Simulation summary

C16 Zr2Ni (I4/mcm), +2.25% uniaxial strain along [110] / r2SCAN meta-GGA / lattice constant a 6.486 Å / lattice constant c 5.229 Å / density 7.287 g/cm³ / mean distance to the nearest neighbour 2.708 Å / shortest distance from Zr to its first shell of neighbours 2.725 Å / longest distance from Zr to its first shell of neighbours 3.492 Å; vs measured: unstrained Zr2Ni (CuAl2 (C16) type, I4/mcm): a = 6.483, c = 5.267 Å (298 K); unstrained Zr2Ni (I4/mcm): density = 7.234 g/cm³ (single crystal, 293 K)